DFT results

According to r²SCAN, ScIn3S6 (space group No. 146) (at 600 K) has a lattice contribution to the thermal conductivity parallel to a of 1.4 W/mK, a κ_lat (b axis) of 1.4 W/mK and a c-axis lattice thermal conductivity of 1.6 W/mK.

According to r2SCAN+rVV10, BaGeS2 (space group P21/c) (at 600 K) has a lattice contribution to the thermal conductivity parallel to a of 0.66 W/mK, a κ_lat (b axis) of 0.38 W/mK and a c-axis lattice thermal conductivity of 0.65 W/mK.

At the r2SCAN+rVV10 level, RbDyS2 (space group No. 166) (at 300 K) shows a lattice thermal conductivity κ_L of 4.6 W/mK, an isotope-pure lattice thermal conductivity (LTC) of 4.7 W/mK, a lattice thermal conductivity of a polycrystal with 100 nm grains of 3.3 W/mK, a lattice thermal diffusivity α_L of 3.2 mm²/s, a heat capacity at constant volume (C_v) of 1.46 MJ/(m³ K) and a heat-capacity-weighted relative anharmonic linewidth (% of phonon frequency) of 1.6.

At the r²SCAN level, Li3P7 (space group P212121) (at 300 K) shows a lattice contribution to the thermal conductivity parallel to a of 0.92 W/mK, a κ_lat (b axis) of 0.86 W/mK and a c-axis lattice thermal conductivity of 0.78 W/mK.

According to r2SCAN+U, perovskite lutetium manganite (at 300 K) has a lattice contribution to the thermal conductivity parallel to a of 3.9 W/mK, a κ_lat (b axis) of 4.7 W/mK and a c-axis lattice thermal conductivity of 4.6 W/mK.

According to r²SCAN, BiGaCrO6 (space group No. 102) (at 600 K) has a lattice thermal conductivity κ_L of 3.9 W/mK, an isotope-pure lattice thermal conductivity (LTC) of 3.9 W/mK, a lattice thermal conductivity of a polycrystal with 100 nm grains of 3.2 W/mK, a lattice thermal diffusivity α_L of 1.1 mm²/s, a heat capacity at constant volume (C_v) of 3.50 MJ/(m³ K) and a heat-capacity-weighted relative anharmonic linewidth (% of phonon frequency) of 4.6.

According to r2SCAN+rVV10, BiCuP2Se6 (space group No. 148) (at 300 K) has a lattice thermal conductivity κ_L of 0.98 W/mK, an isotope-pure lattice thermal conductivity (LTC) of 0.99 W/mK, a lattice thermal conductivity of a polycrystal with 100 nm grains of 0.75 W/mK, a lattice thermal diffusivity α_L of 0.65 mm²/s, a heat capacity at constant volume (C_v) of 1.52 MJ/(m³ K) and a heat-capacity-weighted relative anharmonic linewidth (% of phonon frequency) of 2.5.

At the r2SCAN+rVV10 level, AuS (space group C2/m) (at 300 K) shows a lattice thermal conductivity κ_L of 9.2 W/mK, an isotope-pure lattice thermal conductivity (LTC) of 9.2 W/mK, a lattice thermal conductivity of a polycrystal with 100 nm grains of 6.2 W/mK, a lattice thermal diffusivity α_L of 5.2 mm²/s, a heat capacity at constant volume (C_v) of 1.78 MJ/(m³ K) and a heat-capacity-weighted relative anharmonic linewidth (% of phonon frequency) of 1.0.

According to r²SCAN, α-Y2TiO5 (at 300 K) has a lattice contribution to the thermal conductivity parallel to a of 6.3 W/mK, a κ_lat (b axis) of 11 W/mK and a c-axis lattice thermal conductivity of 6.7 W/mK.

According to r²SCAN, Ba5Ir2O9 (space group No. 150) (at 300 K) has a lattice contribution to the thermal conductivity parallel to a of 1.5 W/mK, a κ_lat (b axis) of 1.5 W/mK and a c-axis lattice thermal conductivity of 2.2 W/mK.

At the r²SCAN level, Na4B2O5 (space group No. 15) (at 300 K) shows a lattice contribution to the thermal conductivity parallel to a of 2.7 W/mK, a κ_lat (b axis) of 1.9 W/mK and a c-axis lattice thermal conductivity of 2.1 W/mK.

At the r²SCAN level, chalcopyrite zinc germanium dinitride (at 300 K) shows a lattice contribution to the thermal conductivity parallel to a of 62 W/mK, a κ_lat (b axis) of 62 W/mK and a c-axis lattice thermal conductivity of 69 W/mK.